DFT results

BaZr(BO3)2 (space group R-3c)
functional: r2SCAN shifted to the HSE06 gap
n(E ⊥ c) at 589 nm: 1.82
index of refraction for c-polarized light (589 nm): 1.74

Na2PtTeO6 (space group P-31c)
functional: r2SCAN shifted to the HSE06 gap
n(E ⊥ c) at 589 nm: 2.12
index of refraction for c-polarized light (589 nm): 1.91

CdAuO2 (space group P-1)
functional: r2SCAN shifted to the HSE06 gap
n(589 nm) at 38° from the a axis: 2.33
principal refractive index at 589 nm (50° from b): 2.69
n at 589 nm along the indicatrix axis 11° from the crystallographic c axis: 2.75

olivine-type LiMgPO4
functional: r2SCAN shifted to the HSE06 gap
index of refraction for a-polarized light (589 nm): 1.61
refractive index along the b axis at 589 nm: 1.60
index of refraction for c-polarized light (589 nm): 1.63

C18H36I20N4 (space group P-1)
functional: r2SCAN+rVV10 shifted to the HSE06 gap
n at 589 nm along the indicatrix axis 40° from the crystallographic c axis: 2.70
principal refractive index at 589 nm (44° from b): 2.71
n(589 nm) at 11° from the a axis: 3.88

K2BiInBr6 (space group R3)
functional: r2SCAN shifted to the HSE06 gap + spin-orbit coupling
n(E ⊥ c) at 589 nm: 2.43
index of refraction for c-polarized light (589 nm): 2.53

K2PtF8 (space group C2/m)
functional: r2SCAN shifted to the HSE06 gap
refractive index along the b axis at 589 nm: 1.53
n(589 nm) at 30° from the a axis: 1.66
n at 589 nm along the indicatrix axis 54° from the crystallographic c axis: 1.76

Cs3ErSc2Te6 (space group C2/m)
functional: r2SCAN+rVV10 shifted to the HSE06 gap
refractive index n for 589 nm light polarised normal to (001): 2.74
refractive index along the b axis at 589 nm: 3.11
index of refraction for a-polarized light (589 nm): 3.11

Ca3Fe3SbSi2O14 (space group P321)
functional: r2SCAN+U shifted to the HSE06 gap
n(E ⊥ c) at 589 nm: 1.86
index of refraction for c-polarized light (589 nm): 1.90

C3H9ClN4O7 (space group P-1)
functional: r2SCAN+rVV10 shifted to the HSE06 gap
n(589 nm) at 21° from the a axis: 1.70
n at 589 nm along the indicatrix axis 43° from the crystallographic c axis: 1.71
principal refractive index at 589 nm (48° from b): 1.73

KAuPSe2S (space group C2/m)
functional: r2SCAN+rVV10 shifted to the HSE06 gap
n(589 nm) at 10° from the a axis: 2.51
589 nm index of refraction with vibration direction nearly normal to (001): 2.66
refractive index along the b axis at 589 nm: 2.98

MnCm6Si2S14 (space group P3)
functional: r2SCAN shifted to the HSE06 gap
n(E ⊥ c) at 589 nm: 2.75
index of refraction for c-polarized light (589 nm): 2.72

Sr2Pb2SmCu3O8 (space group P4/mmm)
functional: r2SCAN shifted to the HSE06 gap
n(E ⊥ c) at 589 nm: 2.74
index of refraction for c-polarized light (589 nm): 2.48

Na2BaTiO4 (space group I-42m)
functional: r2SCAN shifted to the HSE06 gap
n(E ⊥ c) at 589 nm: 1.84
index of refraction for c-polarized light (589 nm): 1.85

C12H12N4 (space group C2/c)
functional: r2SCAN+rVV10 shifted to the HSE06 gap
n at 589 nm along the indicatrix axis 9° from the crystallographic c axis: 1.84
refractive index along the b axis at 589 nm: 2.41
refractive index nearly perpendicular to (100) at a wavelength of 589 nm: 3.38

Rb3Sr2PaO6 (space group C2/m)
functional: r2SCAN shifted to the HSE06 gap
refractive index n for 589 nm light polarised normal to (001): 1.79
refractive index along the b axis at 589 nm: 1.83
index of refraction for a-polarized light (589 nm): 1.83

ReH2Cl6 (space group C2/c)
functional: r2SCAN+rVV10 shifted to the HSE06 gap
n(589 nm) at 23° from the a axis: 1.91
principal refractive index at 589 nm (10° from b): 1.97
n at 589 nm along the indicatrix axis 18° from the crystallographic c axis: 2.06

C4H8BrNO2 (space group P212121)
functional: r2SCAN+rVV10 shifted to the HSE06 gap
index of refraction for a-polarized light (589 nm): 1.66
refractive index along the b axis at 589 nm: 1.69
index of refraction for c-polarized light (589 nm): 1.64

Ba2Sb4SiS10 (space group P42/mbc)
functional: r2SCAN+rVV10 shifted to the HSE06 gap
n(E ⊥ c) at 589 nm: 2.92
index of refraction for c-polarized light (589 nm): 3.07

C16H13NO2S (space group Cc)
functional: r2SCAN+rVV10 shifted to the HSE06 gap
n(589 nm) at 18° from the a axis: 1.59
refractive index along the b axis at 589 nm: 1.99
n at 589 nm along the indicatrix axis 24° from the crystallographic c axis: 2.38

Na2SrBr4 (space group Imma)
functional: r2SCAN+rVV10 shifted to the HSE06 gap
index of refraction for a-polarized light (589 nm): 1.67
refractive index along the b axis at 589 nm: 1.69
index of refraction for c-polarized light (589 nm): 1.68

Er7C2NI12 (space group P-1)
functional: r2SCAN+rVV10 shifted to the HSE06 gap
principal refractive index at 589 nm (37° from b): 2.38
n at 589 nm along the indicatrix axis 26° from the crystallographic c axis: 2.41
n(589 nm) at 18° from the a axis: 2.49

Na3LiPu2O6 (space group C2/m)
functional: r2SCAN shifted to the HSE06 gap
589 nm index of refraction with vibration direction nearly normal to (001): 1.82
refractive index along the b axis at 589 nm: 2.06
n(589 nm) at 6° from the a axis: 2.17

K2TiI2Cl4 (space group I4/mmm)
functional: r2SCAN+rVV10 shifted to the HSE06 gap
n(E ⊥ c) at 589 nm: 2.22
index of refraction for c-polarized light (589 nm): 2.41

C4H4AgF4N2NbO (space group Cmce)
functional: r2SCAN+rVV10 shifted to the HSE06 gap
index of refraction for a-polarized light (589 nm): 1.84
refractive index along the b axis at 589 nm: 1.71
index of refraction for c-polarized light (589 nm): 1.81

Cr2O2BrF (space group Pmm2)
functional: r2SCAN+U+rVV10 shifted to the HSE06 gap
index of refraction for a-polarized light (589 nm): 2.22
refractive index along the b axis at 589 nm: 2.12
index of refraction for c-polarized light (589 nm): 2.10

kagome-staircase Ni3V2O8
functional: r2SCAN+U shifted to the HSE06 gap
index of refraction for a-polarized light (589 nm): 2.33
refractive index along the b axis at 589 nm: 2.30
index of refraction for c-polarized light (589 nm): 2.32

Tl2ZnMnBr6 (space group I4)
functional: r2SCAN+U+rVV10 shifted to the HSE06 gap
n(E ⊥ c) at 589 nm: 2.22
index of refraction for c-polarized light (589 nm): 2.18

BiOAt (space group P4/nmm)
functional: r2SCAN shifted to the HSE06 gap + spin-orbit coupling
n(E ⊥ c) at 589 nm: 3.50
index of refraction for c-polarized light (589 nm): 3.47

Cs2ThO3 (space group C2/m)
functional: r2SCAN shifted to the HSE06 gap
589 nm index of refraction with vibration direction nearly normal to (001): 1.89
n(589 nm) at 3° from the a axis: 1.91
refractive index along the b axis at 589 nm: 1.92

Gd2O2(SO4) (space group C2/c)
functional: r2SCAN shifted to the HSE06 gap
n(589 nm) for E ⊥ bc: 1.82
index of refraction for c-polarized light (589 nm): 1.87
refractive index along the b axis at 589 nm: 1.87

Hg2CdZnS4 (space group I-42m)
functional: r2SCAN shifted to the HSE06 gap
n(E ⊥ c) at 589 nm: 2.72
index of refraction for c-polarized light (589 nm): 2.76